Calculated properties

Calculations on Tl (Im-3m) with PBEsol yield a unit-cell volume (2 atoms) of 57.36 Å³ and a volume per atom of 28.68 Å³.
Calculations on HfCr$_4$Al (F$\bar{4}$3m) with r2SCAN yield a unit-cell volume of 366.7 Å³ and a number of formula units Z of 4.
Calculations on CoGe$_4$ (I4/mmm) with r2SCAN yield a unit-cell volume (10 atoms) of 165.4 Å³.
With LDA, we obtain for Sn$_2$WReS$_8$ (Pmm2) (remark: doubtful: the cells may differ in a second way, such as a distortion that only some of them made, so their differences needn't come from the stated change) a unit-cell volume (Z = 1) of 232.8 Å³.